First-principles data

| Crystal | Space group | Case | Theory | Remark | Result | measured |
|---|---|---|---|---|---|---|
| marshite (CuI) | - | - | r2SCAN meta-GGA | - | length of lattice vector a 6.020 Å | a = 6.054 Å (zincblende) |
| V6RhIr | Pm-3 | - | r2SCAN meta-GGA | - | ε″ (interband, 0.5 eV) 77; ε″ (interband, 0.75 eV) 94; ε″ (interband, 1 eV) 53; ε″ (interband, 1.25 eV) 52; ε″ (interband, 1.5 eV) 56; ε″ (interband, 2 eV) 40 | - |
| tetragonal intermetallic PdCu2Ag | #123 | - | r2SCAN meta-GGA | metallic, and in good metals electrons carry most of the heat | bulk-to-shear modulus ratio 3.32; longitudinal sound velocity 4.51 km/s; transverse acoustic velocity 2.09 km/s; average acoustic velocity 2.36 km/s; θ_D 293 K; minimum lattice thermal conductivity κ_min 0.84 W/(m K) | - |
| Ca2In2Ga | C2/m | - | r2SCAN meta-GGA | - | C44 37.4 GPa; C55 31.1 GPa; C66 24.0 GPa; C15 -1.2 GPa; C25 6.6 GPa; C35 -2.4 GPa | - |
| tetragonal intermetallic FeNi3Al4 | #123 | (100) biaxial strain, ε = -1.2% | DFT (PBEsol) | - | frequency of the lowest Γ-point optical mode (negative values denote imaginary frequencies) 126.1 cm-1 | - |
| orthorhombic intermetallic Ta5Ru3 | #65 | - | DFT (PBEsol) | - | frequency of the lowest Γ-point optical mode (negative values denote imaginary frequencies) 96.32 cm-1; electron-phonon mass enhancement parameter λ 0.475; electronic mean free path ℓ at room temperature 7.407 nm | - |
| orthorhombic SrCeAg2F8 (strontium cerium silver fluoride) | #47 | - | r2SCAN meta-GGA | - | occupation n_4d per Ag atom 9.9; Ag 4d-band center vs. VBM (occupied states) -0.70 eV; occupation n_5d per Ce atom 1.1; Ce 5d-band center vs. VBM (occupied states) -5.19 eV; occupation n_4f per Ce atom 0.8; Ce 4f-band center vs. VBM (occupied states) -3.33 eV | - |
| tetragonal In2TeS2 | #109 | holes in the valence band | HSE06 + SOC | - | Seebeck coefficient S at room temperature and doping concentration 1e+18 cm⁻³ 565 μV/K; Seebeck coefficient S at room temperature and doping concentration 1e+19 cm⁻³ 372 μV/K; Seebeck coefficient S at room temperature and doping concentration 1e+20 cm⁻³ 216 μV/K; Seebeck coefficient S at room temperature and doping concentration 1e+21 cm⁻³ 105 μV/K | - |